DFT results

Mg3BiSb [P3m1] by r2SCAN and r2SCAN+rVV10 (remark: signs depend on the cell's orientation) -> electro-optic coefficient r33 -0.17 pm/V, electro-optic coefficient r51 -0.16 pm/V, electro-optic coefficient r13 0.14 pm/V, electro-optic coefficient r22 0.10 pm/V
ordered Hf0.875Ti0.125O2 [P1] by DFT (r2SCAN) (remark: signs depend on the cell's orientation) -> electro-optic coefficient r51 0.52 pm/V, electro-optic coefficient r42 -0.49 pm/V, electro-optic coefficient r63 0.47 pm/V, electro-optic coefficient r52 0.11 pm/V, electro-optic coefficient r41 0.11 pm/V, electro-optic coefficient r23 -0.01 pm/V
berlinite-type BPO4 by DFT (r2SCAN) (remark: signs depend on the cell's orientation) -> electro-optic coefficient r11 -0.46 pm/V, electro-optic coefficient r41 -0.08 pm/V
ZnAl2SeS3 [P1] by DFT (r2SCAN) (remark: signs depend on the cell's orientation) -> electro-optic coefficient r41 1.66 pm/V, electro-optic coefficient r52 1.64 pm/V, electro-optic coefficient r63 1.50 pm/V, electro-optic coefficient r51 -0.27 pm/V, electro-optic coefficient r53 0.27 pm/V, electro-optic coefficient r11 0.25 pm/V
AgAlSiTe4 [I-4] by r2SCAN and r2SCAN+rVV10 (remark: signs depend on the cell's orientation) -> electro-optic coefficient r41 -4.85 pm/V, electro-optic coefficient r63 -4.27 pm/V, electro-optic coefficient r51 2.12 pm/V, electro-optic coefficient r13 1.69 pm/V
Ba2ScO3F [I4mm] by DFT (r2SCAN) (remark: signs depend on the cell's orientation) -> electro-optic coefficient r33 -3.48 pm/V, electro-optic coefficient r51 -1.88 pm/V, electro-optic coefficient r13 -1.18 pm/V
KSr4(BO3)3 [Ama2] by DFT (r2SCAN) (remark: signs depend on the cell's orientation) -> electro-optic coefficient r42 1.30 pm/V, electro-optic coefficient r23 0.78 pm/V, electro-optic coefficient r51 -0.58 pm/V, electro-optic coefficient r13 -0.54 pm/V, electro-optic coefficient r33 -0.10 pm/V
CaMg2WO6 [R3] by DFT (r2SCAN) (remark: signs depend on the cell's orientation) -> electro-optic coefficient r33 -7.25 pm/V, electro-optic coefficient r22 2.47 pm/V, electro-optic coefficient r13 -1.06 pm/V, electro-optic coefficient r51 -0.81 pm/V, electro-optic coefficient r11 -0.60 pm/V, electro-optic coefficient r41 -0.20 pm/V
AlPO4 [C2] by DFT (r2SCAN) (remark: signs depend on the cell's orientation) -> electro-optic coefficient r12 0.16 pm/V, electro-optic coefficient r32 0.15 pm/V, electro-optic coefficient r22 -0.12 pm/V, electro-optic coefficient r61 0.10 pm/V, electro-optic coefficient r43 0.07 pm/V, electro-optic coefficient r41 -0.06 pm/V
Zr7O11N2 [P1] by DFT (r2SCAN) (remark: signs depend on the cell's orientation) -> electro-optic coefficient r31 -0.26 pm/V, electro-optic coefficient r43 0.22 pm/V, electro-optic coefficient r61 0.22 pm/V, electro-optic coefficient r62 0.16 pm/V, electro-optic coefficient r22 -0.14 pm/V, electro-optic coefficient r32 -0.01 pm/V
Sr3Ga3SbSi2O14 [P321] by DFT (r2SCAN) (remark: signs depend on the cell's orientation) -> electro-optic coefficient r41 0.48 pm/V, electro-optic coefficient r11 0.47 pm/V
CaScAlSiO6 [C2] by DFT (r2SCAN) (remark: signs depend on the cell's orientation) -> electro-optic coefficient r32 0.55 pm/V, electro-optic coefficient r43 0.53 pm/V, electro-optic coefficient r22 0.35 pm/V, electro-optic coefficient r63 0.19 pm/V, electro-optic coefficient r52 0.12 pm/V, electro-optic coefficient r61 0.06 pm/V